Simulation summary

| Formula | Space group | Case | Functional | Result |
|---|---|---|---|---|
| Ag6ZnIn | P4/mmm | - | r²SCAN | CIELAB lightness 92; CIE a* -1; color parameter b* 3; CIELAB chroma 3 |
| CsTbS2 | R-3m | - | r2SCAN+rVV10 | phonon cutoff frequency 292 cm⁻¹; zone-center wavenumber νLO of the highest longitudinal mode 292 cm⁻¹; DOS-weighted average phonon frequency ωav 152 cm⁻¹; first-moment Debye temperature 292 K; largest phonon DOS gap 30 cm⁻¹; energy of zero-point lattice vibrations 28.3 meV/atom |
| NbMo2 | Fd-3m | - | r2SCAN+rVV10 | volume 17 A^3/atom |
| Tb2MgGe2 | P4/mbm | p-type conduction | HSE06 | S (900 K, doping 1e+18 cm⁻³) 5 uV/K; S (900 K, doping 1e+19 cm⁻³) 5 uV/K; S (900 K, doping 1e+20 cm⁻³) 5 uV/K; S (900 K, doping 1e+21 cm⁻³) 5 uV/K |